Computed values

Within r2SCAN meta-GGA, tetragonal intermetallic HfPd₆Sn in P4/mmm, tetragonal is found to have an electronic density of states N(EF) with SO coupling of 0.19 per eV per atom.